[PBEsol, at 300 K with vibrations, on the crystal relaxed again in that] rock-salt LiH: volume of the unit cell (8 atoms) = 68.08 Å³
[r2SCAN+rVV10] C12H14N4NiO6 (space group P-1): unit cell volume = 336.3 Å³, number of formula units Z = 1
[DFT (r2SCAN)] LaNi2Pt3 (space group P6/mmm): unit cell volume (Z = 1) = 100.9 Å³, volume per atom = 16.82 Å³
[DFT-PBEsol] NaLi2BN2 (space group I4/mmm): cell volume V (Z = 2) = 124.7 Å³
[BLYP] lithium tantalum oxide Li3TaO4 (space group Pmn21): cell volume (Z = 2) = 194.7 Å³, volume per atom = 12.17 Å³
[r2SCAN+rVV10] Y2In2Se5 (space group P-3m1): unit cell volume (9 atoms) = 242.6 Å³
[DFT-PBEsol] intermetallic LuNi4Cd (space group F-43m): unit cell volume (Z = 4) = 324.5 Å³
[PET-MAD-S 1.6 (machine-learned potential)] As2 In6 P1 Sb3 (space group Pm): conventional cell volume = 372.4 Å³, number of formula units Z = 1